crystal; symmetry; method; unit cell volume (Z = 4) [Å³]
GeSi₂; I-4m2, tetragonal; PBE; 258.0